First-principles data

We ran r²SCAN+rVV10 on BaCuSiTe3 in Pc and found that its barium 5p occupation number per atom is 6.0, its centre of gravity of the occupied Ba 5p states with respect to the top of the valence band is -13.27 eV, its copper 3d occupation number per atom is 9.8, its centre of gravity of the occupied Cu 3d states with respect to the top of the valence band is -1.98 eV, its silicon 3p occupation number per atom is 2.6 and its tellurium 5s occupation number per atom is 1.8.

When C18H26N6O10 in P-1 is calculated with r²SCAN+rVV10, the electron effective mass m* is 3.50 m_e.

When KRuCl4 in P-1 is calculated with r²SCAN+rVV10, the cell volume per atom is 24.4 Å^3/atom.

We ran r²SCAN-L on CuSiO3 in Pmma (under biaxial strain of +1% in the (001) plane, other dimensions fixed) (remark: not the ground state) and found that its largest local spin magnetic moment μ_spin is 0.668 Bohr magnetons.

We ran r²SCAN + SOC on Ag2CdSiS4 in I-42m and found that its intrinsic conductivity normalised by the relaxation time τ at 900 K is 0.0014 ×10¹⁸ per Ω m s.

We ran r²SCAN+D3(BJ) on AlFBrI in R3m (remark: without LO-TO splitting) and found that its highest optical phonon frequency at Γ is 375 1/cm.

We ran r²SCAN+rVV10 with HSE06 band edges on the NaBr(110)/AgGaS2(101) interface, lattice match 2 and found that its valence band step from AgGaS2 to NaBr is -1.87 eV and its conduction band step from AgGaS2 to NaBr is 1.20 eV.

When a chemically disordered alloy of (LaxGd1−x)2O3 (x = 0.625) in Ia-3 is calculated with r2SCAN, the mixing enthalpy ΔH_mix is 12.3 meV/atom, the solid-solution interaction parameter W is 0.131 eV per shared site, the density ρ is 6.49 g/cm^3 and the excess volume relative to Vegard's law is -0.1 %.

When NaHf2N3 in Cmcm is calculated with r²SCAN shifted to the HSE06 gap, the theoretical excess of the optical onset over the energy gap is 0.02 eV, the threshold energy for direct absorption of 10 per micrometer is 3.92 eV, the α at 589 nm (direct transitions only) is 7.1 per μm and the theoretical maximum power conversion efficiency of a 0.5 μm thick solar cell from direct absorption is 29.2 %.

We ran r2SCAN on Ca3Al3NbSi2O14 in P321 and found that its average partial charge on calcium by Bader partitioning is 1.66 e, its average partial charge on aluminum by Bader partitioning is 2.57 e, its average partial charge on niobium by Bader partitioning is 2.91 e, its average partial charge on silicon by Bader partitioning is 3.31 e and its average partial charge on oxygen by Bader partitioning is -1.59 e.

We ran r²SCAN shifted to the HSE06 gap + SOC on ordered Cs0.6Na0.4I0.6Cl0.4 in I4/mmm and found that its threshold energy for direct absorption of 1 per micrometer is 4.73 eV, its theoretical excess of the optical onset over the energy gap is 0.30 eV, its threshold energy for direct absorption of 10 per micrometer is 5.51 eV, its α at 589 nm (direct transitions only) is 0.00 per μm and its theoretical maximum power conversion efficiency of a 0.5 μm thick solar cell from direct absorption is 0.0 %.

We ran r2SCAN on La4CuGa3 in P4/mmm and found that its lanthanum 5d density of states at the Fermi energy per eV per lanthanum atom is 0.81, its lanthanum 4f density of states at the Fermi energy per eV per lanthanum atom is 0.094, its copper 3d density of states at the Fermi energy per eV per copper atom is 0.14, its gallium 4s density of states at the Fermi energy per eV per gallium atom is 0.033 and its gallium 4p density of states at the Fermi energy per eV per gallium atom is 0.40.

When a neutral Ir interstitial in Ir2HgO6 in P-31m (27-atom cell, from the pure elements) is calculated with SCAN (remark: doubtful: it includes the strain energy of another functional's geometry), the defect formation energy is 0.34 eV.

We ran r²SCAN+rVV10 on BaSnAs in P4/nmm and found that its unscreened plasma energy of the conduction electrons is 3.71 eV, its unscreened plasma energy (minimum over polarisation directions) is 2.03 eV, its energy of the lowest plasmon mode is 1.10 eV, its optical transparency window width ΔE above the plasmon is 0.00 eV, its solar absorptance αs (opaque) is 58 % and its daylight transmission at 10 nm thickness is 48 %.

We ran r2SCAN on Zr5Mn4Ga in Pmmm and found that its average QTAIM atomic volume of Zr is 17.7 Å^3, its average QTAIM atomic volume of Mn is 19.4 Å^3 and its average QTAIM atomic volume of Ga is 22.0 Å^3.

We ran r²SCAN+rVV10 on monolayer MoS2 on TiTe2 and found that its unrelaxed W_sep is 0.276 J m⁻², its interfacial separation d_int is 3.54 Å, its work function Φ of the contact is 5.03 eV and its vacuum level shift on adding the 2D layer is 0.0178 eV.

We ran rev-vdW-DF2 on ordered GeSe0.25Te0.75 in Pm (under uniaxial strain of +0.8% in the [100] direction) and found that its strain energy per atom is 8.189 meV/atom and its uniaxial normal stress (compression negative) is 1.012 GPa.

We ran r2SCAN on La2Rh3Sn5 in Cmc21 and found that its lanthanum 5d density of states at the Fermi energy per eV per lanthanum atom is 0.56, its lanthanum 4f density of states at the Fermi energy per eV per lanthanum atom is 0.091, its rhodium 4d density of states at the Fermi energy per eV per rhodium atom is 0.42, its tin 5s density of states at the Fermi energy per eV per tin atom is 0.057 and its tin 5p density of states at the Fermi energy per eV per tin atom is 0.41.

When C12H12N4S2 in P21/c is calculated with r²SCAN+rVV10, the formation energy from the elements is 0.04 eV atom⁻¹.

When NaFeInF6 in P42nm is calculated with r²SCAN+U, the largest magnetic moment from the spin density integrated over an atomic sphere is 3.49 Bohr magnetons and the stabilization energy of the best altermagnetic state over the best competing magnetic state is -0.7 meV per magnetic atom.

When LaRuZnGa2 in P4/mmm is calculated with r2SCAN, the lanthanum 5d density of states at the Fermi energy per eV per lanthanum atom is 1.20, the lanthanum 4f density of states at the Fermi energy per eV per lanthanum atom is 0.089, the ruthenium 4d density of states at the Fermi energy per eV per ruthenium atom is 0.76, the zinc 3d density of states at the Fermi energy per eV per zinc atom is 0.013, the gallium 4s density of states at the Fermi energy per eV per gallium atom is 0.008 and the gallium 4p density of states at the Fermi energy per eV per gallium atom is 0.22.

When Fe15Pd in Pm-3m is calculated with r2SCAN, the reflectance (λ = 450 nm) is 49 %, the reflectance (λ = 550 nm) is 53 %, the reflectance (λ = 633 nm) is 55 % and the reflectance (λ = 650 nm) is 55 %.

We ran HSE06 on Eu2SnS4 in Pbam and found that its theoretical band gap Eg is 0.00 eV.

When C18H8B2N4S4 in P-1 is calculated with r²SCAN+rVV10, the compression modulus is 13 GPa.

We ran HSE06 on Ru substituting for Sn in Ag2ZnSnS4 in I-42m (1 in 4) and found that its theoretical widest gap in the density of states around EF is 0.841 eV and its theoretical occupied-unoccupied gap is 0.841 eV.

We ran r2SCAN on Li3Cr2PuS6 in C2/m and found that its saturation magnetisation μ_0M_s is 0.61 T.

We ran r²SCAN+rVV10 on ZrTi2Co2Si3 in Cmcm and found that its theoretical band gap Eg is 0.00 eV.

When Zr6C2ON2 in C2/m is calculated with r2SCAN, the total magnetic moment per atom is 0.00 μ_B/atom.

We ran r2SCAN on C14 LuMg2 and found that its ε2^inter(0.5 eV) is 136, its ε2^inter(0.75 eV) is 64, its ε2^inter(1 eV) is 32, its ε2^inter(1.25 eV) is 16, its ε2^inter(1.5 eV) is 8.7 and its ε2^inter(2 eV) is 7.8.

When La2YPt2 in P4/mbm is calculated with r2SCAN, the nearest-neighbour bond length d(La–Pt) is 3.03 Å and the nearest-neighbour bond length d(Y–Pt) is 3.07 Å.

When ThGeTe4 in Cmc21 is calculated with r²SCAN+rVV10, the formation energy from the elements is -0.75 eV atom⁻¹.

When Br substituting for I (BrI) in TaTe4I in P-1 (host decomposition products as atomic reservoirs) is calculated with r²SCAN+rVV10 with HSE06 band edges, the ΔHf (EF = E_VBM + Eg/2) is 0.29 eV.